## Sn6O [P-31m]
GFN1-xTB (tight binding) results
stiffness matrix element C44: 26.29 GPa
VRH Poisson's ratio: 0.432
speed of sound (longitudinal, polycrystalline): 4.803 km/s
shear sound speed (polycrystalline): 1.659 km/s
Debye temperature (elastic): 214.0 K

## La$_3$AlO [Pm$\bar{3}$m]
r2SCAN+rVV10 results
shortest La–O distance: 2.51 Å
shortest La–Al distance: 3.55 Å